First-principles data

r²SCAN + spin-orbit coupling predicts that CaCuScTe$_3$ [#11] (remark: The undoped crystal's own electrons and holes change the coefficient by 10 μV/K or more up to 10¹⁹ per cm³ at 600 K and up to 10²⁰ at 900 K, and the second set's often at heavier doping and lower temperature too. Those values, of which some even have their sign reversed, hang on the gap, and on giving electrons and holes the same relaxation time. r2SCAN usually makes a gap too narrow. HSE06 gives these bands a gap of 0.70 eV) has an undoped Seebeck coefficient at 300 K in the density-of-states scattering model of 143 uV/K, an undoped Seebeck coefficient at 600 K in the density-of-states scattering model of -4 uV/K and an undoped Seebeck coefficient at 900 K in the density-of-states scattering model of -50 uV/K.
r²SCAN + spin-orbit coupling gives AlGeS [#166] (remark: The undoped crystal's own electrons and holes change the coefficient by 10 μV/K or more up to 10¹⁸ per cm³ at 600 K and up to 10¹⁹ at 900 K, and the second set's often at heavier doping and lower temperature too. Those values hang on the gap, and on giving electrons and holes the same relaxation time. r2SCAN usually makes a gap too narrow. HSE06 gives these bands a gap of 0.78 eV) an undoped Seebeck coefficient at 300 K in the density-of-states scattering model of 754 uV/K, an undoped Seebeck coefficient at 600 K in the density-of-states scattering model of 374 uV/K and an undoped Seebeck coefficient at 900 K in the density-of-states scattering model of 257 uV/K.
HSE06 + spin-orbit coupling gives GeIn$_2$S [#122] an undoped Seebeck coefficient at 600 K in the density-of-states scattering model of -485 uV/K and an undoped Seebeck coefficient at 900 K in the density-of-states scattering model of -288 uV/K.
r²SCAN + spin-orbit coupling gives BiOS [#139] (remark: The undoped crystal's own electrons and holes change the coefficient by 10 μV/K or more up to 10¹⁹ per cm³ at 600 K and up to 10²⁰ at 900 K, and the second set's often at heavier doping and lower temperature too. Those values hang on the gap, and on giving electrons and holes the same relaxation time. r2SCAN usually makes a gap too narrow. HSE06 gives these bands a gap of 0.92 eV) an undoped Seebeck coefficient at 300 K in the density-of-states scattering model of -814 uV/K, an undoped Seebeck coefficient at 600 K in the density-of-states scattering model of -422 uV/K and an undoped Seebeck coefficient at 900 K in the density-of-states scattering model of -290 uV/K.
HSE06 + spin-orbit coupling gives AgNa$_2$Sb [#63] an undoped Seebeck coefficient at 600 K in the density-of-states scattering model of -186 uV/K and an undoped Seebeck coefficient at 900 K in the density-of-states scattering model of -308 uV/K.
r²SCAN + spin-orbit coupling gives IrF$_3$ (iridium trifluoride) [#167] (remark: The undoped crystal's own electrons and holes change the coefficient by 10 μV/K or more up to 10¹⁸ per cm³ at 900 K, and the second set's often at heavier doping and lower temperature too. Those values hang on the gap, and on giving electrons and holes the same relaxation time. r2SCAN usually makes a gap too narrow. HSE06 gives these bands a gap of 3.11 eV) an undoped Seebeck coefficient at 900 K in the density-of-states scattering model of -240 uV/K.
r²SCAN + spin-orbit coupling gives NiP$_2$Zr$_2$ [#194] (remark: The undoped crystal's own electrons and holes change the coefficient by 10 μV/K or more up to 10²¹ per cm³ at 300 K, up to 10²¹ at 600 K and up to 10²¹ at 900 K, and the second set's often at heavier doping and lower temperature too. Those values, of which some even have their sign reversed, hang on the overlap, and on giving electrons and holes the same relaxation time. r2SCAN can close a real gap. HSE06 gives these bands no gap) an undoped Seebeck coefficient at 600 K in the density-of-states scattering model of -21 uV/K and an undoped Seebeck coefficient at 900 K in the density-of-states scattering model of -18 uV/K.
HSE06 + spin-orbit coupling predicts that AlHf$_2$Pt$_2$Sb [#122] has an undoped Seebeck coefficient at 600 K in the density-of-states scattering model of -565 uV/K and an undoped Seebeck coefficient at 900 K in the density-of-states scattering model of -356 uV/K.